Compound & Symmetry & Theory & Cell volume V (20 atoms) [Å³] \\
\hline
triclinic Hg$_{2}$CdO$_{2}$(SO$_{4}$) & #2 & r2SCAN+rVV10 & 288.0 \\